Y₂HfO₃ (space group I4/mmm)
functional: HISS
volume of the unit cell (Z = 2): 157.5 Å³
volume per atom: 13.13 Å³

Ni₆Co₃Cu₂Al (space group Immm)
functional: EAM (force field)
volume of the unit cell (Z = 2): 274.8 Å³

VMo₄Si₁₀ (space group I4/mmm)
functional: SCAN
volume of the unit cell: 394.6 Å³
number of atoms in the cell: 30

Tc4FeAl5 (space group Pmmm)
functional: r2SCAN
volume of the unit cell: 140.0 Å³
number of formula units Z: 1

FeAl₅ (space group Pmma)
functional: r2SCAN+rVV10
volume of the unit cell (12 atoms): 175.8 Å³

Sm5Co2Ni15Ge8 (space group Amm2)
functional: PBE
volume of the unit cell (Z = 2): 909.6 Å³

RbLiTeI₆ (space group P312)
functional: r2SCAN
volume of the unit cell: 415.0 Å³
number of atoms in the cell: 9

Hf2AuNiCu2In2 (space group P-4m2)
functional: r2SCAN+rVV10
volume of the unit cell: 131.0 Å³
number of atoms in the cell: 8